DFT results

We ran DFT-LDA on Fe2ZrGe (Fm-3m) and found that its volume of the conventional unit cell (16 atoms) is 203.3 Å³ and its volume per atom is 12.71 Å³. We ran r2SCAN+rVV10 on NiMgGe3As4 (P21) and found that its volume of the conventional unit cell is 354.6 Å³ and its number of formula units Z is 2. When NbRuPb2O6 (P4/mbm) is calculated with GGA-PBE, the unit-cell volume (Z = 2) is 263.7 Å³. We ran MACE-MPA-0 (machine-learned potential) on LiSH (Ama2) and found that its unit cell volume (12 atoms) is 191.3 Å³. When Ca2RhAgGa (Imm2) is calculated with MACE-MPA-0 (machine-learned potential), the volume of the unit cell is 225.7 Å³, the number of atoms in the cell is 10 and the volume per atom is 22.57 Å³. When Ca3NF3 (P21/m) is calculated with PET-MAD-S 1.6 (machine-learned potential), the volume of the conventional unit cell (Z = 2) is 213.0 Å³. When Fe (Fm-3m) is calculated with PW91 (remark: doubtful), the unit cell volume (4 atoms) is 41.02 Å³. When Sc4BSe3 (Cmmm) is calculated with r²SCAN, the cell volume (16 atoms) is 306.4 Å³. We ran PBE+D3(BJ) on Janus SnSSe and found that its volume of the unit cell is 71.78 Å³, its number of atoms in the cell is 3 and its volume per atom is 23.93 Å³. We ran r2SCAN+rVV10 on CsRu2Sb2 (I4/mmm) and found that its unit-cell volume (10 atoms) is 274.8 Å³. We ran GGA-PBEsol on ZnMg3SiGeO8 (P3m1) and found that its unit cell volume is 150.3 Å³, its number of atoms in the cell is 14 and its volume per atom is 10.74 Å³. We ran GFN1-xTB (tight binding) on SiSn (Fmmm) (remark: doubtful: it relaxed to a cell whose proportions differ from the given one's by over 8%) and found that its unit cell volume is 444.9 Å³ and its number of atoms in the cell is 16. We ran HSE on Na2YScSe2S2 (P2/m) and found that its unit cell volume (Z = 1) is 183.6 Å³ and its volume per atom is 22.95 Å³. We ran r²SCAN on IrLu3O (R-3c) and found that its conventional cell volume (hexagonal axes) is 560.5 Å³ and its number of atoms in the cell is 30. When CaAgCuSi2 (I-4m2) is calculated with r2SCAN+rVV10+SOC, the volume of the conventional unit cell (Z = 2) is 173.9 Å³. When NiIrO4 (Cmmm) is calculated with PBE+U, the cell volume V is 129.7 Å³ and the number of atoms in the cell is 12.